{"compound": "hexagonal-diamond Ge", "space_group": "P6₃/mmc, No. 194", "method": "PW91", "cell volume V (4 atoms) [Å³]": 96.45}
{"compound": "TaZn₂Tl", "space_group": "P4/mmm, No. 123", "method": "DFT (PBEsol)", "cell volume V (Z = 1) [Å³]": 66.91}
{"compound": "Y₂LuScO₆", "space_group": "P2₁/c, No. 14", "method": "DFT (r2SCAN)", "cell volume V (20 atoms) [Å³]": 257.4}
{"compound": "CdMg₃O₄", "space_group": "R3̄m, No. 166", "method": "SevenNet-0 (machine-learned potential)", "cell volume V (hexagonal axes) [Å³]": 255.4, "number of formula units Z": 3}
{"compound": "ordered HfSi₀.₂₅Ge₀.₇₅O₄", "space_group": "P4̄3m, No. 215", "method": "MACE-MPA-0+D3(BJ) (machine-learned potential)", "cell volume V (24 atoms) [Å³]": 596.6, "volume per atom [Å³]": 24.86}
{"compound": "RbK₂PuI₆", "space_group": "R3, No. 146", "method": "r2SCAN+rVV10", "cell volume V (hexagonal axes) [Å³]": 1451, "number of formula units Z": 3}
{"compound": "NaErTe₂", "space_group": "R3̄m, No. 166", "method": "DFT (r2SCAN)", "cell volume V (hexagonal axes) [Å³]": 376.1, "number of atoms in the cell": 12}
{"compound": "Yb2V2O7", "space_group": "Fd-3m", "method": "DFT (r2SCAN)", "cell volume V (88 atoms) [Å³]": 979.4, "volume per atom [Å³]": 11.13}
{"compound": "ordered W₀.₅Mo₀.₅Pt", "space_group": "Cmmm, No. 65", "method": "DFT (r2SCAN)", "cell volume V (8 atoms) [Å³]": 122.2}
{"compound": "CdS", "space_group": "P63mc", "method": "r2SCAN+rVV10", "cell volume V (Z = 8) [Å³]": 400.5, "volume per atom [Å³]": 25.03}
{"compound": "Ca5Si2Bi", "space_group": "I4/mcm", "method": "DFT (r2SCAN)", "cell volume V (Z = 4) [Å³]": 909.1}
{"compound": "Al₂Ga₃N₅", "space_group": "R3m, No. 160", "method": "PET-OMat-S (machine-learned potential)", "cell volume V (hexagonal axes) [Å³]": 339.3, "number of formula units Z": 3}
{"compound": "ordered Ba₀.₅Sr₀.₅HfPd₂Bi₂", "space_group": "R3m, No. 160", "method": "PET-OMat-S (machine-learned potential)", "cell volume V (hexagonal axes) [Å³]": 978.9, "number of atoms in the cell": 36}
{"compound": "InTe", "space_group": "Fm-3m", "method": "DFT (PBEsol)", "cell volume V [Å³]": 233.4, "number of atoms in the cell": 8}
{"compound": "Ba₂Hf₃O₈", "space_group": "C2/m, No. 12", "method": "PBE0", "cell volume V [Å³]": 426.4, "number of atoms in the cell": 26}
{"compound": "Mg3ZnF8", "space_group": "Immm", "method": "DFT (PBEsol)", "cell volume V (24 atoms) [Å³]": 266.2}